formula; symmetry; functional; remark; result
Co–Zr–B glass (69 at.% Co, 7 at.% Zr and 24 at.% B); -; r²SCAN; a learned potential made the glass; "density 8.057 g/cm³; formation energy -0.070 eV/atom"
AgAlAu₄Zn₂; P4/mmm, #123; r²SCAN+rVV10; -; "density 13.70 g/cm³; energy above competing phases 24 meV/atom; cohesive energy 3.40 eV/atom; states at Fermi level 0.25 per eV per atom"